DFT results

| Formula | Space group | Functional | Result |
|---|---|---|---|
| Ti3Pd5In | P4/mmm | r2SCAN meta-GGA | volume of the conventional unit cell (Z = 4) 574.9 Å³; volume per atom 15.97 Å³ |
| Dy2Ni2Sn | P4/mbm | DFT (PBE) | volume of the conventional unit cell 197.9 Å³; number of atoms in the cell 10 |
| CuNiP2O7 | C2 | r2SCAN+U | volume of the conventional unit cell 233.9 Å³; number of formula units Z 2; volume per atom 10.63 Å³ |
| Pb4Se3Te | P4mm | rev-vdW-DF2 | volume of the conventional unit cell 245.9 Å³; number of formula units Z 1; volume per atom 30.74 Å³ |
| MgYRhCu | F-43m | TM | volume of the conventional unit cell (16 atoms) 282.5 Å³ |
| W2Ru5Pt | Amm2 | HSE06 hybrid DFT | volume of the conventional unit cell 223.5 Å³; number of atoms in the cell 16; volume per atom 13.97 Å³ |
| Bi2B6O9 | C2 | r2SCAN+rVV10 | volume of the conventional unit cell (Z = 2) 462.7 Å³ |
| LiO | P4_2/mnm | MACE-MPA-0 (machine-learned potential) | volume of the conventional unit cell (8 atoms) 81.25 Å³; volume per atom 10.16 Å³ |
| InBi | P4/nmm | HSE06 hybrid DFT | volume of the conventional unit cell 122.2 Å³; number of atoms in the cell 4 |
| Cu2Sn3 | P63/mmc | DFT (PBEsol) | volume of the conventional unit cell (10 atoms) 203.0 Å³; volume per atom 20.30 Å³ |
| LaCoRu | Imma | r2SCAN meta-GGA | volume of the conventional unit cell (Z = 4) 219.0 Å³; volume per atom 18.25 Å³ |
| CaLaCo4As4 | P4/mmm | DFT (PBEsol) | volume of the conventional unit cell (10 atoms) 162.1 Å³ |